crystal  space group  method  remark  result
Al2 B1 Ga1 P4  Imm2, no. 44  MACE-MPA-0 (machine-learned potential)  -  unit cell volume (16 atoms) 290.7 Å³
Co1 Fe1 Ni1  P3m1, no. 156  MEAM (force field)  -  cell volume (3 atoms) 33.89 Å³
Cu1 H2 K1 O2  C2, no. 5  PET-OMAD-S (machine-learned potential)  -  volume of the conventional unit cell 164.0 Å³; number of formula units Z 2
Bi1 Sc1 Se3  P-1, no. 2  r2SCAN  -  conventional cell volume 564.3 Å³; number of atoms in the cell 20
Al7 As8 Ga8 In1 P8  P1, no. 1  r2SCANh  -  volume of the unit cell 696.3 Å³; number of formula units Z 1; volume per atom 21.76 Å³
Ag5 Ga1 Zr1  P4/mmm, no. 123  HSE06  -  volume of the unit cell 135.8 Å³; number of formula units Z 1
Ca1 Cd1 Pd5 Zn5  P3m1, no. 156  MACE-MPA-0 (machine-learned potential)  -  volume of the conventional unit cell 216.3 Å³; number of atoms in the cell 12
Ba1 Ni2 O7 Ti2  I4/mmm, no. 139  r2SCAN  not the ground state  volume of the conventional unit cell 267.4 Å³; number of atoms in the cell 24
Fe2 N1  P63/mmc, no. 194  r2SCAN  -  cell volume V (6 atoms) 59.40 Å³
Cu3 Pd1  Pmm2, no. 25  AM05  -  unit-cell volume (4 atoms) 49.12 Å³; volume per atom 12.28 Å³
Au3 Rb1 Si1  R3m, no. 160  optB88-vdW  -  conventional cell volume (hexagonal axes, 15 atoms) 356.7 Å³
Si4 V1 W1  P4/mmm, no. 123  PET-MAD-S 1.6 (machine-learned potential)  -  unit cell volume 77.00 Å³; number of atoms in the cell 6; volume per atom 12.83 Å³